DFT results

Crystal & Space group & Theory & Remark & Magnetic moment [Bohr magnetons per atom] \\
\hline
Cr-Pd-Cu compound Cr$_{2}$PdCu & P4/mmm & HSE12 & doubtful: it relaxed to a cell whose proportions differ from the given one's by over 8% & 0.00 \\
TaAu2 & P4/nmm & DFT-r2SCAN & - & 0.00 \\
GdScSb (gadolinium scandium antimonide) & P4/nmm & r2SCAN+rVV10 & - & 0.16 \\
AlSbTeZn & Pmn2$_{1}$ & r2SCAN+rVV10 & - & 0.00 \\
AlRhSe$_{3}$ (aluminum rhodium selenide) & R3m & r2SCAN+rVV10 & - & 0.00 \\
Co-Ga-Al-Sn compound Co$_{4}$GaAl$_{2}$Sn & Pmmm & DFT-HSE06 & - & 0.40 \\
Cr-Co-Ir compound CrCoIr$_{6}$ & P$\bar{6}$m2 & DFT-r2SCAN & - & 0.30 \\
Ti-Nb-Mn compound TiNb$_{2}$Mn$_{3}$ & P4/mmm & GAM & doubtful & 0.12 \\